First-principles data

monoclinic Li$_4$Ba$_3$Sn$_2$N$_6$ (space group #12)
functional: r2SCANh
computed direct gap E$_g$^dir: 2.70 eV
computed band-gap energy (incl. SOC): 2.65 eV
density ρ: 5.39 g/cm^3
energy relative to competing phases: 67 meV per atom

orthorhombic Cs$_3$Al$_2$Cr$_4$F$_{21}$ (space group #63)
functional: r2SCAN+rVV10
computed direct gap E$_g$^dir: 1.88 eV

RbTlTe3 (space group C2/c)
functional: HSE
computed direct gap E$_g$^dir: 1.41 eV

orthorhombic TiOCl$_2$ (space group #44)
functional: HSE
computed direct gap E$_g$^dir: 3.44 eV